r2SCAN+rVV10 run on Nb11Ru (Immm, orthorhombic) finished: volume = 17.4 Å³/atom